Simulation summary

LiMnAlF6 [P321, No. 150], temperature: 300 by Boltzmann equation in PET-OMat, on a structure that the potential relaxed and DFT didn't → mode-averaged relative phonon linewidth ⟨Γ/ω⟩ (MLFF + BTE, 300 K) 3.92 %, ratio of coherences' conductivity κ_C to total lattice thermal conductivity at 300 K (Boltzmann equation, machine-learned force field) 24.49 %, four-phonon scattering fraction for heat-carrying phonons at 300 K (BTE, MLIP) 7.1 %, Λ at κ_cum/κ_L = 0.5 (MLP-based phonon BTE, 300 K) 16.7 nm